DFT results

PBE0 predicts that substitutional Al on the Sn site neighboring substitutional N on the O site in rutile SnO2 (remark: Al_Sn–N_O(+3) has rearranged away from the named sites) has a (4+/3+) transition level above the valence band of 1.62 eV and a (3+/-) transition level above the valence band of 2.15 eV.
r2SCAN+rVV10 gives C6H14O5 (P21) an electron effective mass along b of 1.9 m_0, a me* (⊥ bc) of 2.6 m_0 and an electron effective mass along the c axis of 21 m_0.
DFT (r2SCAN) gives Mg2GaPN4 (Pmn21) (temp. 600 K) an intragrain lattice thermal conductivity along a for a grain size of 100 nm of 12 W/mK, a b-axis lattice thermal conductivity of a single 100 nm grain of 7.1 W/mK and a grain-interior phonon thermal conductivity parallel to c at 100 nm grain size of 11 W/mK.
DFT (r2SCAN) gives NbPdGe (niobium palladium germanide) (Pnma) a stiffness coefficient c11 of 258 GPa, a stiffness coefficient c12 of 172 GPa, a stiffness coefficient c13 of 113 GPa, a stiffness coefficient c22 of 247 GPa, a stiffness coefficient c23 of 177 GPa and a stiffness coefficient c33 of 277 GPa.
DFT (r2SCAN) gives KBe2(BO3)F2 (R32) a powder SHG coefficient of 0.37 pm/V, a max. d_SHG (all polarizations parallel) of 0.54 pm/V and a Miller δ of 0.246 pm/V.
DFT-LDA gives the Rh-Ag compound Rh7Ag (Fm-3m) a density of states within about 0.2 eV of the Fermi energy of 1.604 states/eV per atom.
DFT (r2SCAN) gives the (110) face of CuCrZrS4 (copper chromium zirconium sulfide) (Imma) (terminated by half a plane of Cu, with S beneath) an isotropic surface stress f (tensile positive) of 0.3 N/m.
r2SCAN + spin-orbit coupling gives ordered Hf0.5Ti0.5S2 (P2/m) (remark: The undoped crystal's own electrons and holes change the coefficient by 10 μV/K or more up to 10¹⁹ per cm³ at 600 K and up to 10¹⁹ at 900 K, and the second set's often at heavier doping and lower temperature too. Those values hang on the gap, and on giving electrons and holes the same relaxation time. r2SCAN usually makes a gap too narrow. HSE06 gives these bands a gap of 1.08 eV) a S_undoped(300 K) of 92 uV/K, a S_undoped(600 K) of 83 uV/K and a S_undoped(900 K) of 81 uV/K.
DFT (r2SCAN) gives the Y-Ru-Sn compound Y7Ru6Sn23 (P-3m1) a V/N of 23.2 Å³ per atom.
hybrid DFT (HSE06) predicts that the Ba self-interstitial in BaBi2O4 (barium bismuth oxide) (C2/m) (remark: further charges may be stable) has a (2+/+) double donor level above the valence band of 3.62 eV, a (2+/+) double donor level below the conduction band of 0.10 eV, a (+/0) donor level above the valence band of 3.69 eV and a donor ionization energy (+/0) of 0.03 eV.
DFT (r2SCAN) gives the Ca-Y-Mg compound CaY5Mg6 (Immm) a free-carrier plasma frequency of 3.01 eV, a root mean square (RMS) electron velocity on the Fermi surface of 3.59 ×10⁵ m/s, a figure of merit ρ0λ of 20.8 ×10⁻¹⁶ Ω m², a lowest Drude plasma frequency of 2.93 eV, a largest intraband plasma frequency of 3.12 eV and a ρ0λ along the best axis of 19.3 ×10⁻¹⁶ Ω m².
r2SCAN with HSE06 band edges gives F on S's site in AgBiSCl2 (Cmcm) an emission FWHM at 300 K for hole capture in charge state 0 of 0.54 eV.